Computed values

ScGa2 (P6/mmm) | GGA-PBE | unit-cell volume 107.2 Å³ | number of formula units Z 2 | volume per atom 17.87 Å³
perovskite potassium tantalate | PET-MAD-S 1.6 (machine-learned potential) | volume of the unit cell (5 atoms) 63.71 Å³
Zr4IrPt3Au4 (Amm2) | LDA | unit cell volume 412.8 Å³ | number of formula units Z 2 | volume per atom 17.20 Å³
barium tin sulfide BaSnS₂ (P2₁/c) | GGA-PBEsol | cell volume V 448.9 Å³ | number of formula units Z 4 | volume per atom 28.05 Å³
Ni-In-Ag compound NiIn₄Ag (P4/mmm) | GGA-PBEsol | volume of the conventional unit cell (6 atoms) 120.5 Å³
strontium manganese arsenide SrMn₂As₂ (P3̄m1) | LDA (remark: not the ground state) | conventional cell volume 93.36 Å³ | number of atoms in the cell 5
Ba₂GeO₃ (R3̄m) | r²SCAN | volume of the unit cell (hexagonal axes, 36 atoms) 1307 Å³
Mg-Ag-Be compound Mg₄Ag₁₁Be (Pm3̄m) | r²SCAN | volume of the conventional unit cell 271.4 Å³ | number of formula units Z 1